MnAlO3 [Pnma] was studied in HSE06, where its conventional cell volume (20 atoms) equals 193.4 Å³. Within r²SCAN+rVV10, ordered Cs0.5Na0.5F [P4/nmm] is found to have a volume of the conventional unit cell of 152.7 Å³, a number of atoms in the cell of 8 and a volume per atom of 19.09 Å³. Within LDA, In2CaI4 [C2/m] is found to have a volume of the conventional unit cell of 506.6 Å³ and a number of formula units Z of 2. Within SevenNet-0 (machine-learned potential), CuZn7 [R-3m] is found to have a unit cell volume (hexagonal axes, Z = 3) of 343.8 Å³. Within rev-vdW-DF2, PbSiCSn [P3m1] is found to have a cell volume V of 243.2 Å³, a number of formula units Z of 3 and a volume per atom of 20.27 Å³. SnPbMgTe3 [P3m1] was studied in HSE06, where its unit-cell volume (Z = 1) equals 185.8 Å³. In3AlPAs3 [P3m1] was studied in GGA-PBEsol, where its unit-cell volume (8 atoms) equals 208.5 Å³. AuBaSi2Ge [I4mm] was studied in r²SCAN, where its unit cell volume (Z = 2) equals 215.1 Å³. Zn2Fe3Ho [P6/mmm] was studied in r²SCAN, where its unit cell volume (6 atoms) equals 92.23 Å³. Be2Ge2AsP3 [C2] was studied in HSE06, where its cell volume V (16 atoms) equals 287.0 Å³. Ga2ScLa [Fm-3m] was studied in r²SCAN, where its unit cell volume equals 365.0 Å³ and its number of formula units Z equals 4. GaAuLaBa [F-43m] was studied in LDA, where its volume of the unit cell equals 434.1 Å³ and its number of atoms in the cell equals 16. Al2PN [Amm2] was studied in r²SCAN+rVV10, where its unit-cell volume (Z = 2) equals 122.2 Å³. BeCdS2 [Pna2_1] was studied in r²SCAN+rVV10, where its unit cell volume (Z = 4) equals 302.4 Å³. Within r²SCAN, HfZr2Ga2 [P4/mbm] is found to have a unit cell volume of 197.0 Å³ and a number of atoms in the cell of 10. Within vdW-DF-C09, AuLi2KO2 [Imm2] is found to have a volume of the conventional unit cell of 177.8 Å³ and a number of formula units Z of 2.